VGe2 (P6222, hexagonal) / GAM / conventional cell volume 125.7 Å³ / number of atoms in the cell 9 / volume per atom 13.97 Å³
ThCs2I6 (Fm-3m, cubic) / r²SCAN / cell volume V 1803 Å³ / number of formula units Z 4
IrMoGe (F-43m, cubic) / vdW-DF3-opt2 / unit-cell volume (Z = 4) 206.3 Å³ / volume per atom 17.19 Å³
Cd2SSe (P3m1, trigonal) / PBE+D3 / volume of the unit cell 107.8 Å³ / number of atoms in the cell 4
FeB-type LaSi / r²SCAN / unit cell volume (8 atoms) 206.6 Å³
MgHfO3 (R-3) / GGA-PBEsol / cell volume (hexagonal axes) 343.1 Å³ / number of atoms in the cell 30
Zr4Se2TeS5 (Cm, monoclinic) / optB88-vdW / cell volume (24 atoms) 599.2 Å³
W2Te3O15 (C2/c, monoclinic) / r²SCAN / volume of the unit cell (Z = 4) 959.2 Å³
LuYLa2O6 (P3m1, trigonal) / GGA-PBE / volume of the conventional unit cell (10 atoms) 150.6 Å³ / volume per atom 15.06 Å³
V2LiO4 (R-3m, rhombohedral) / r2SCAN+U / volume of the unit cell (hexagonal axes) 419.2 Å³ / number of formula units Z 6 / volume per atom 9.980 Å³
Ca2Pd4Zn3 (Cmce) / r²SCAN / cell volume 636.1 Å³ / number of atoms in the cell 36
Pt5YP (P4/mmm, tetragonal) / r²SCAN / unit cell volume 114.5 Å³ / number of formula units Z 1 / volume per atom 16.35 Å³
Sn6CrLa17O36 (P1, triclinic) / r²SCAN / unit cell volume 1031 Å³ / number of atoms in the cell 60
GaBNAs (Pmn21, orthorhombic) / r²SCAN / conventional cell volume 101.3 Å³ / number of formula units Z 2
BiPbTl (P63mc, hexagonal) / r2SCAN+rVV10 / volume of the conventional unit cell 182.4 Å³ / number of formula units Z 2
Tm2CdS4 (Fd-3m) / B3LYP / unit-cell volume 1427 Å³ / number of formula units Z 8
Zr4Sr4O11 (Amm2, orthorhombic) / MACE-MPA-0 (machine-learned potential) / unit cell volume 576.1 Å³ / number of atoms in the cell 38
Pa3KRb2S8 (R3m, rhombohedral) / r2SCAN+rVV10 / volume of the conventional unit cell (hexagonal axes) 1370 Å³ / number of atoms in the cell 42
EuBr2 (Fm-3m, cubic) / r2SCAN+rVV10 / cell volume V (Z = 4) 387.5 Å³
InBi2Te4 (R-3m, rhombohedral) / vdW-DF-cx / unit cell volume (hexagonal axes) 681.9 Å³ / number of formula units Z 3
wurtzite GaSb (P63mc) / GGA-PBEsol / unit-cell volume (4 atoms) 114.0 Å³
MnLiBr3 (R-3, rhombohedral) / r2SCAN+U / cell volume (hexagonal axes) 747.3 Å³ / number of formula units Z 6
Na2Ga2O2SSe (Pm) / GGA-PBEsol / cell volume (Z = 1) 152.8 Å³ / volume per atom 19.09 Å³
Li4Ge9O20 (C2, monoclinic) / r²SCAN / unit cell volume 739.2 Å³ / number of atoms in the cell 66